Simulation summary

We ran r²SCAN on Hf2CrIr [Fm-3m] and found that its imaginary part of the dielectric constant due to interband transitions at 3 eV is 17 and its imaginary part of the dielectric constant due to interband transitions at 5 eV is 9.5.

When NaLiSnF6 [P312] (fixed NaLiTiF6 cell) is calculated with DD-r2SCANH, the calculated bandgap energy is 11.87 eV.

When Ca2IrPtN [P4/mmm] is calculated with r²SCAN, the σ_abs/V for a small spherical nanoparticle in water at λ = 400–700 nm is 24 μm²/μm³ and the σ_abs/V for a small spherical nanoparticle in water at λ = 700–1350 nm is 5.2 μm²/μm³.

We ran r²SCAN on Na4LiPa3S8 [R-3m] and found that its atomic volume is 22.9 A^3/atom.

When a Zr interstitial (Zr_i) in ZrSiO4 (zirconium(IV) silicate) [I41/amd] is calculated with r2SCAN with HSE06 band edges, the full width at half maximum of the emission band at 300 K for hole capture at charge +2 is 0.59 eV.

When C10H12N8O4 [C2/c] is calculated with r2SCAN+rVV10, the atomic volume is 9.4 A^3/atom.

We ran r²SCAN on LaNbIr2Al [I-4m2] and found that its spectral reflectance R(λ) at 450 nm is 46 %, its spectral reflectance R(λ) at 550 nm is 46 %, its spectral reflectance R(λ) at 633 nm is 49 % and its spectral reflectance R(λ) at 650 nm is 50 %.

When Lu3NiGa5 [P-62m] is calculated with r²SCAN, the C11 is 177 GPa, the C12 is 52.2 GPa, the C13 is 62.8 GPa, the C33 is 180 GPa and the C44 is 94.8 GPa.

We ran r2SCAN+U on Na2LiNi3O6 [P-1] and found that its atomic volume is 9.4 A^3/atom.

When Al at an interstitial site (Al_i) in a-La40O60 is calculated with HSE06 (remark: this method missed its lab check; a learned potential made the glass), the standard deviation over sites of the vertical charge transition level above the VBM, charge +1 to +2 is 0.35 eV.

We ran r²SCAN on Ca2PtAl4Ge2 [I4/mmm] and found that its incompressibility is 76 GPa.

When cubic perovskite CaSnO3 [Pm-3m] is calculated with r²SCAN, the lowest zone-center optical phonon frequency (negative if imaginary) is -127.3 cm^-1.

When 1L WSe2 in contact with Zr(10-10) is calculated with r2SCAN+rVV10 (remark: the sheet didn't stay whole), the unrelaxed work of separation W_sep is 1.84 J/m^2, the equilibrium interlayer distance d_eq is 2.26 Å, the WF of the contact is 3.82 eV and the vacuum level shift on adding the 2D layer is 0.465 eV.

When C14H10CdN6S2 [P-1] is calculated with r2SCAN+rVV10, the mean atoms-in-molecules (AIM) charge on Cd is 1.27 e, the mean atoms-in-molecules (AIM) charge on C is 0.33 e, the mean atoms-in-molecules (AIM) charge on N is -1.18 e, the mean atoms-in-molecules (AIM) charge on H is 0.10 e and the mean atoms-in-molecules (AIM) charge on S is 0.13 e.

When cubic ZnTe(100) on cubic ZnGa2O4(100), lattice match 2 is calculated with r2SCAN+rVV10, the smallest cross-interface atomic separation is 1.96 Å and the interface dipole is 0.534 eV.

We ran r²SCAN on Ti3MoZn2 [P4/mmm] and found that its Ti 3d projected DOS at the Fermi level (states/eV per Ti atom) is 1.05, its Mo 4d projected DOS at the Fermi level (states/eV per Mo atom) is 0.68 and its Zn 3d projected DOS at the Fermi level (states/eV per Zn atom) is 0.017.

When Rb2SnI6 [Fm-3m] is calculated with r²SCAN, the mass per unit volume is 4.36 g/cm³, the formation energy with respect to competing phases is 10 meV/atom and the atomization energy per atom is 2.38 eV per atom.

When ordered ZnTe0.75Se0.25 [Cm] is calculated with Stillinger-Weber (force field), the VRH shear modulus G is 10.26 GPa, the VRH Young's modulus is 28.57 GPa, the highest zone-center phonon frequency of the computed cell is 300.7 cm^-1, the E_mix (ref. ZnSe and ZnTe, both I4/m) is 4.682 meV/atom, the Hill-averaged Poisson ratio is 0.392 and the polycrystalline longitudinal sound velocity is 3.678 km s⁻¹.

We ran r2SCAN+rVV10 on Tl4Br3F2 [C2/m] and found that its E_f is -1.25 eV per atom.

We ran r²SCAN on CoRh2Ir [I4/mmm] and found that its unsigned on-site spin magnetic moment (Co, w/ SOC) is 2.10 Bohr magnetons.

When NdTeCl [P4/nmm] is calculated with r2SCAN+rVV10, the B/G is 1.97, the longitudinal acoustic velocity is 4.23 km s⁻¹, the sound velocity v_T (shear mode) is 2.33 km s⁻¹, the average acoustic velocity is 2.59 km s⁻¹, the Debye temperature is 257 K and the glass limit of κ_lat is 0.55 W/(m·K).

When Sr3TiV2O9 [C2] is calculated with HSE06, the maximum magnitude of the atomic-sphere moment μ(V) is 0.76 Bohr magnetons.

When Ca2In3Sn3 [Pmmm] is calculated with r²SCAN, the mass per unit volume is 6.18 g/cm³, the formation energy with respect to competing phases is 41 meV/atom, the atomization energy per atom is 3.03 eV per atom and the electronic density of states at the Fermi level N(E_F) is 0.48 per eV per atom.

We ran r2SCAN+rVV10 on Im-3m Li(110) on Pm-3m Ca3BiN(110) and found that its smallest cross-interface atomic separation is 1.99 Å and its interface dipole is 1.82 eV.

We ran r²SCAN on Nb2V2Pt [P2/c] (2:2 superlattice) and found that its E_f is -0.23 eV per atom.

When C20H28N4NiO14 [P-1] is calculated with r2SCAN+rVV10, the Ni local moment is 1.68 Bohr magnetons.

When Hf3PdAl3 [Cmcm] is calculated with r²SCAN, the imaginary part of the dielectric constant due to interband transitions at 3 eV is 12 and the imaginary part of the dielectric constant due to interband transitions at 5 eV is 9.8.

When RbSrMnBr5 [C2/c] is calculated with HSE06, the calculated E_g (direct) is 4.96 eV.

When the PtSeS/ZrSSe vdW heterojunction is calculated with HSE06 with r2SCAN's spin-orbit shift, the calculated band gap E_g of ZrSSe is 1.38 eV and the calculated band gap E_g of PtSeS is 2.11 eV.

When Na4LiBiO5 [C2/m] is calculated with r2SCAN shifted to the HSE06 gap, the RI (589 nm, ⊥ bc plane) is 1.90, the refractive index n along [010] at λ = 589 nm is 1.93 and the refractive index along the c axis at 589 nm is 1.99.

We ran r²SCAN on GeB2ZrS3O3 [P1] and found that its hole effective mass m_h* harmonically averaged over directions is 1.948 m₀.

When Cu16Cd7PdO32 [I-4] is calculated with r2SCAN+U, the atomic volume is 10.6 A^3/atom.